DFT results

CrHfSnO6 (P-31c) | r2SCAN+U | modulus of the oxygen nuclear quadrupole coupling e²Qq/h 4.82 MHz | frequency of the uppermost O NQR line 1.40 MHz
SrCu2Sn2 (C2/m) | DFT-r2SCAN | modulus of the copper nuclear quadrupole coupling e²Qq/h 13.9 MHz | frequency of the uppermost Cu NQR line 7.13 MHz | EFG V_zz (Sn) -20.4 ×10²¹ V/m² | asymmetry parameter of the electric field gradient at Sn 0.91
Cu3MoO3F3 (R3) | DFT-r2SCAN | modulus of the oxygen nuclear quadrupole coupling e²Qq/h 1.21 MHz | frequency of the uppermost O NQR line 0.339 MHz | EFG V_zz (F) 7.59 ×10²¹ V/m² | asymmetry parameter of the electric field gradient at F 0.47
Sr2AuGaN (P21/m) | DFT-r2SCAN | modulus of the nitrogen nuclear quadrupole coupling e²Qq/h 0.384 MHz | frequency of the uppermost N NQR line 0.334 MHz